First-principles data

We ran r2SCAN meta-GGA on the W-Ni compound WNi (Cmcm) and found that its unit cell volume (Z = 4) is 104.3 Å³ and its volume per atom is 13.04 Å³.

We ran r2SCAN meta-GGA on sodium yttrium selenide (NaYSe2) (P2/m) and found that its unit cell volume is 303.4 Å³, its number of atoms in the cell is 12 and its volume per atom is 25.28 Å³.

We ran DFT-LDA on titanium tantalum silicide (TiTaSi4) (F222) and found that its unit cell volume is 332.9 Å³, its number of atoms in the cell is 24 and its volume per atom is 13.87 Å³.

When calcium aluminum zirconium oxide (CaAl2ZrO6) (R3) is calculated with GAM, the unit cell volume (hexagonal axes, 30 atoms) is 317.4 Å³.

We ran DFT (PBEsol) on the Ti-Co-Ni-Al compound Ti4CoNiAl5 (Pm) and found that its unit cell volume is 166.1 Å³, its number of atoms in the cell is 11 and its volume per atom is 15.10 Å³.

We ran PET-OMAD-S (machine-learned potential) on Cu3NbS2Te2 (Cmm2) and found that its unit cell volume is 360.5 Å³ and its number of formula units Z is 2.

When indium bismuth vanadium oxide (InBiV2O8) (I-4m2) is calculated with LDA+U, the unit cell volume (24 atoms) is 315.2 Å³ and the volume per atom is 13.13 Å³.

When ilmenite-type zinc metagermanate is calculated with r2SCAN meta-GGA, the unit cell volume (hexagonal axes) is 295.8 Å³, the number of atoms in the cell is 30 and the volume per atom is 9.860 Å³.

When RaSi5PN9 (Pmn21) is calculated with r2SCAN meta-GGA, the unit cell volume (32 atoms) is 381.4 Å³ and the volume per atom is 11.92 Å³.

We ran r2SCAN+rVV10 on Cr2BrCl3 (Pm) and found that its unit cell volume (6 atoms) is 139.3 Å³.

When Tm6Ni2Sn (Immm) is calculated with r2SCAN meta-GGA, the unit cell volume is 862.2 Å³, the number of atoms in the cell is 36 and the volume per atom is 23.95 Å³.

When magnesium tin telluride (MgSnTe2) (R-3m) is calculated with WC, the unit cell volume (hexagonal axes, 12 atoms) is 350.5 Å³.

When Y2Se2Te (Immm) is calculated with HSE06 hybrid DFT, the unit cell volume is 321.4 Å³ and the number of formula units Z is 2.

When strontium platinum hydride (SrPtH4) (Immm) is calculated with DFT (PBEsol), the unit cell volume is 142.1 Å³, the number of atoms in the cell is 12 and the volume per atom is 11.84 Å³.

When GaSiTe (R-3m) is calculated with r2SCAN meta-GGA, the unit cell volume (hexagonal axes) is 496.1 Å³ and the number of atoms in the cell is 18.

We ran r2SCAN meta-GGA on yttrium nickel boride (YNi2B6) (Immm) and found that its unit cell volume (18 atoms) is 161.5 Å³.

We ran r2SCAN+U on Cu3AuF8 (P-1) and found that its unit cell volume is 158.6 Å³ and its number of formula units Z is 1.

We ran r2SCAN+U on cesium cobalt oxide (CsCoO2) (Pna2_1) and found that its unit cell volume (Z = 4) is 289.0 Å³.

When the Y-Pd compound Y3Pd4 (R-3) is calculated with r2SCAN meta-GGA, the unit cell volume (hexagonal axes) is 864.5 Å³, the number of atoms in the cell is 42 and the volume per atom is 20.58 Å³.

When Y3In4N7 (C2/m) is calculated with PET-OMat-S (machine-learned potential), the unit cell volume (Z = 2) is 385.4 Å³.

When MgHg4SeTe4 (Imm2) is calculated with DFT-LDA, the unit cell volume is 647.3 Å³ and the number of formula units Z is 2.

When Cd2ZnS2Se (I-4m2) is calculated with DFT-LDA, the unit cell volume (12 atoms) is 279.7 Å³.

We ran HSE06 hybrid DFT on Sn2Sb3As3 (Fmm2) and found that its unit cell volume is 845.8 Å³ and its number of formula units Z is 4.

We ran PET-OMat-S (machine-learned potential) on α-lithium oxide and found that its unit cell volume is 99.05 Å³ and its number of formula units Z is 4.